crystal  symmetry  method  remark  result
K4 Sb6 Te6 Ti9  Pm, monoclinic  r²SCAN+rVV10  the magnetic order is undecided  total magnetic moment 0.61 μB/formula unit
Br5 Mn1 Na1 Tl2  Cmc21, orthorhombic  r²SCAN+U+rVV10  -  net magnetic moment 0.00 μB/formula unit
Co2 Ga2 Ir1 Mn2 Pd1  P-4m2, tetragonal  MS1  another spin order may be lower  magnetic moment 9.40 μB per formula unit
CaLa2MnO6  R-3  optPBE-vdW  other calculations of this phase find no net moment  magnetic moment per formula unit 3.0 μB
half-Heusler ThNiSn  -  r2SCAN  -  total spin moment per formula unit 0.00 μB
SnVSe2Te2  P3m1  r²SCAN+rVV10  another spin order may be lower  total spin moment 1.03 μB per formula unit
Al4 Ca1 Y1  F-43m, cubic  r2SCAN  -  magnetic moment 0.00 μB per formula unit
Tl2CaPaTe4  P2/m  r²SCAN+rVV10  -  total magnetic moment 0.00 μB per formula unit
CsGaS3  P21/c  r2SCAN  -  total magnetic moment per formula unit 0.00 μB
melilite-type Y2Be2GeO7  -  r2SCAN  -  magnetic moment 0.00 μB per formula unit
Li1 O5 Si1 Ta1  Cc, monoclinic  PBE  -  magnetic moment 0.00 μB per formula unit
Ge2 Pb1 Y1  Cmcm, orthorhombic  LDA  -  magnetic moment per formula unit 0.00 μB
Ba3 Fe2 O6  I4/mmm, tetragonal  r²SCAN+U  -  magnetic moment per formula unit 0.00 μB
Mn1 S6 V2  C2/m, monoclinic  HSE06+D3(BJ)  doubtful  magnetic moment per formula unit 0.57 μB
Ca3Fe2Si3O12 garnet  -  vdW-DF-cx  in its own antiferromagnetic order  total magnetic moment 0.00 μB/formula unit
Cu1 Pd2 Pt1  P42/mmc, tetragonal  r2SCAN  the magnetic order is undecided  M_tot 0.57 μB per formula unit
MoCuAl2  P4/mmm  r2SCAN  other calculations of this phase find no net moment  total spin moment 0.64 μB/formula unit
Li1 Mn2 Na13 O9  P3, trigonal  PBE+U  another spin order may be lower  magnetic moment 10.0 μB per formula unit
gallium(III) antimonide (GaSb)  -  r2SCAN  -  M_tot per f.u. 0.00 μB
V2O5  Pnma  r²SCAN+rVV10  -  total spin moment 0.00 μB per formula unit
Ga1 O6 Rb1 Ru2  P21/m, monoclinic  r²SCAN+rVV10  -  total spin moment 2.0 μB/formula unit
Ba1 Cs1 Sb1  P63/mmc, hexagonal  r2SCAN  -  net magnetic moment 0.00 μB per formula unit
Hf1 Lu1 O6 Sb1  P2, monoclinic  r²SCANh  -  total spin moment per formula unit 0.00 μB
Cd1 Ni2 Pr2  Cmmm, orthorhombic  r2SCAN  4f moments left out  magnetic moment per formula unit 0.00 μB